With r2SCAN+rVV10, we obtain for monoclinic Ba12Pd5Pt (space group C2/m) an elastic constant (C44) of 3.6 GPa, an elastic constant (C55) of 3.8 GPa, an elastic constant (C66) of 10.1 GPa, an elastic constant (C15) of 2.2 GPa, an elastic constant (C25) of -2.2 GPa and an elastic constant (C35) of 0.1 GPa. Calculations on orthorhombic BiMgSbSr2 (space group Cmc2_1) with r2SCAN+rVV10 and r2SCAN yield an elastic constant (C44) of 17.2 GPa, an elastic constant (C55) of 28.7 GPa and an elastic constant (C66) of 31.6 GPa. With r2SCAN, we obtain for cubic perovskite NdAlO3 (space group Pm-3m) an elastic constant (C11) of 388 GPa, an elastic constant (C12) of 135 GPa and an elastic constant (C44) of 177 GPa. With r2SCAN, we obtain for orthorhombic BaF7NaZr (space group Pnma) an elastic constant (C11) of 76.9 GPa, an elastic constant (C12) of 41.9 GPa, an elastic constant (C13) of 34.2 GPa, an elastic constant (C22) of 116 GPa, an elastic constant (C23) of 29.7 GPa and an elastic constant (C33) of 80.2 GPa. Calculations on Ruddlesden-Popper Al2O7Sm2Sr with r2SCAN yield an elastic constant (C11) of 319 GPa, an elastic constant (C12) of 108 GPa, an elastic constant (C13) of 140 GPa, an elastic constant (C33) of 285 GPa, an elastic constant (C44) of 133 GPa and an elastic constant (C66) of 143 GPa. Calculations on orthorhombic Mg5Rh6Sb (space group Immm) with r2SCAN yield an elastic constant (C44) of 91.7 GPa, an elastic constant (C55) of 68.3 GPa and an elastic constant (C66) of 88.4 GPa. Calculations on SrGeO2S (space group Cmcm) with r2SCAN yield an elastic constant (C44) of 35.9 GPa, an elastic constant (C55) of 9.8 GPa and an elastic constant (C66) of 21.1 GPa. Calculations on monoclinic GeO8P2Zn (space group C2/m) with r2SCAN yield an elastic constant (C11) of 194 GPa, an elastic constant (C12) of 93.3 GPa, an elastic constant (C13) of 38.4 GPa, an elastic constant (C22) of 338 GPa, an elastic constant (C23) of 53.7 GPa and an elastic constant (C33) of 124 GPa. With r2SCAN, we obtain for YAlGeO5 (space group Pbam) an elastic constant (C44) of 87.5 GPa, an elastic constant (C55) of 112 GPa and an elastic constant (C66) of 118 GPa. With r2SCAN, we obtain for orthorhombic MgO3Zr (space group Pnma) an elastic constant (C44) of 94.0 GPa, an elastic constant (C55) of 90.7 GPa and an elastic constant (C66) of 73.0 GPa. Calculations on orthorhombic Dy3GaO6 (space group Cmc2_1) with r2SCAN yield an elastic constant (C44) of 62.5 GPa, an elastic constant (C55) of 54.7 GPa and an elastic constant (C66) of 53.4 GPa. With r2SCAN, we obtain for rhombohedral In2Pd3S2 (space group R-3m) an elastic constant (C11) of 107 GPa, an elastic constant (C12) of 63.8 GPa, an elastic constant (C13) of 57.2 GPa, an elastic constant (C33) of 138 GPa, an elastic constant (C44) of 30.7 GPa and an elastic constant (C14) of -8.9 GPa. Calculations on SrLaON (space group R3m) with r2SCAN yield an elastic constant (C11) of 190 GPa, an elastic constant (C12) of 71.9 GPa, an elastic constant (C13) of 60.7 GPa, an elastic constant (C33) of 171 GPa, an elastic constant (C44) of 47.6 GPa and an elastic constant (C14) of -8.8 GPa. With r2SCAN, we obtain for monoclinic Ag2S3Si (space group P2_1/c) an elastic constant (C46) of 1.6 GPa. Calculations on orthorhombic LaMn2NP (space group Cmcm) with r2SCAN yield an elastic constant (C44) of 77.2 GPa, an elastic constant (C55) of 88.6 GPa and an elastic constant (C66) of 85.7 GPa. With r2SCAN, we obtain for YNi4CuSn2 (space group R-3m) an elastic constant (C11) of 206 GPa, an elastic constant (C12) of 129 GPa, an elastic constant (C13) of 83.6 GPa, an elastic constant (C33) of 131 GPa, an elastic constant (C44) of 43.7 GPa and an elastic constant (C14) of -17.3 GPa. With r2SCAN, we obtain for tetragonal La2MgPd4Si3 (space group P-4m2) an elastic constant (C11) of 182 GPa, an elastic constant (C12) of 59.2 GPa, an elastic constant (C13) of 99.6 GPa, an elastic constant (C33) of 152 GPa, an elastic constant (C44) of 50.0 GPa and an elastic constant (C66) of 24.1 GPa. Calculations on tetragonal RhZn3 (space group I4/mmm) with r2SCAN yield an elastic constant (C11) of 187 GPa, an elastic constant (C12) of 162 GPa, an elastic constant (C13) of 113 GPa, an elastic constant (C33) of 205 GPa, an elastic constant (C44) of 59.9 GPa and an elastic constant (C66) of 124 GPa. With r2SCAN, we obtain for monoclinic Ni4Pt3W (space group C2/m) an elastic constant (C11) of 359 GPa, an elastic constant (C12) of 215 GPa, an elastic constant (C13) of 164 GPa, an elastic constant (C22) of 371 GPa, an elastic constant (C23) of 220 GPa and an elastic constant (C33) of 392 GPa. With r2SCAN+U, we obtain for monoclinic Cu2NiO2 (space group C2/c) an elastic constant (C44) of 32.9 GPa, an elastic constant (C55) of 44.1 GPa, an elastic constant (C66) of 11.2 GPa, an elastic constant (C15) of 19.8 GPa, an elastic constant (C25) of 11.4 GPa and an elastic constant (C35) of 9.0 GPa. With r2SCAN, we obtain for β-B2HfO5 an elastic constant (C44) of 159 GPa, an elastic constant (C55) of 138 GPa, an elastic constant (C66) of 134 GPa, an elastic constant (C15) of -28.0 GPa, an elastic constant (C25) of -1.1 GPa and an elastic constant (C35) of -27.6 GPa. With r2SCAN, we obtain for rhombohedral CuPd3Sb8 (space group R-3) an elastic constant (C11) of 133 GPa, an elastic constant (C12) of 63.5 GPa, an elastic constant (C13) of 71.2 GPa, an elastic constant (C33) of 123 GPa, an elastic constant (C44) of 46.2 GPa and an elastic constant (C14) of 13.2 GPa. Calculations on orthorhombic Ag2Zr (space group Cmcm) with r2SCAN yield an elastic constant (C11) of 178 GPa, an elastic constant (C12) of 103 GPa, an elastic constant (C13) of 72.5 GPa, an elastic constant (C22) of 194 GPa, an elastic constant (C23) of 71.2 GPa and an elastic constant (C33) of 196 GPa. With r2SCAN+rVV10, we obtain for triclinic C6H17GeN3S3 (space group P-1) an elastic constant (C44) of 8.3 GPa, an elastic constant (C55) of 13.1 GPa, an elastic constant (C66) of 10.1 GPa, an elastic constant (C14) of -3.7 GPa, an elastic constant (C15) of 10.1 GPa and an elastic constant (C16) of -4.9 GPa. Calculations on triclinic Cl4Co5Mo4Na2O16 (space group P-1) with r2SCAN+U yield an elastic constant (C11) of 135 GPa, an elastic constant (C12) of 60.9 GPa, an elastic constant (C13) of 34.5 GPa, an elastic constant (C22) of 134 GPa, an elastic constant (C23) of 34.7 GPa and an elastic constant (C33) of 92.7 GPa. With r2SCAN+rVV10, we obtain for trigonal FNNi (space group P-3m1) an elastic constant (C11) of 196 GPa, an elastic constant (C12) of 62.1 GPa, an elastic constant (C13) of 36.0 GPa, an elastic constant (C33) of 76.9 GPa, an elastic constant (C44) of 27.9 GPa and an elastic constant (C14) of 1.2 GPa. Calculations on monoclinic AgF6Zn2 (space group C2/m) with r2SCAN (remark: elastically unstable) yield an elastic constant (C11) of 154 GPa, an elastic constant (C12) of 85.2 GPa, an elastic constant (C13) of 73.1 GPa, an elastic constant (C22) of 125 GPa, an elastic constant (C23) of 71.1 GPa and an elastic constant (C33) of 88.9 GPa. Calculations on orthorhombic B2H12Li2N2 (space group P2_12_12_1) with r2SCAN+rVV10 yield an elastic constant (C11) of 40.8 GPa, an elastic constant (C12) of 13.5 GPa, an elastic constant (C13) of 7.6 GPa, an elastic constant (C22) of 33.4 GPa, an elastic constant (C23) of 6.6 GPa and an elastic constant (C33) of 22.0 GPa. With r2SCAN, we obtain for trigonal As2CuYZn (space group P3m1) an elastic constant (C11) of 169 GPa, an elastic constant (C12) of 48.7 GPa, an elastic constant (C13) of 46.3 GPa, an elastic constant (C33) of 159 GPa, an elastic constant (C44) of 16.6 GPa and an elastic constant (C14) of 4.7 GPa. With r2SCAN, we obtain for monoclinic LaSe5Y4 (space group C2/m) an elastic constant (C46) of -25.9 GPa. With r2SCAN, we obtain for monoclinic AlCu3Zn4 (space group C2/m) an elastic constant (C44) of 85.9 GPa, an elastic constant (C55) of 28.8 GPa, an elastic constant (C66) of 84.5 GPa, an elastic constant (C15) of 29.0 GPa, an elastic constant (C25) of -11.8 GPa and an elastic constant (C35) of -8.7 GPa. Calculations on tetragonal AsFe8 (space group I4/mmm) with r2SCAN (remark: elastically unstable) yield an elastic constant (C11) of 289 GPa, an elastic constant (C12) of 78.2 GPa, an elastic constant (C13) of 115 GPa, an elastic constant (C33) of 218 GPa, an elastic constant (C44) of 39.4 GPa and an elastic constant (C66) of -36.4 GPa.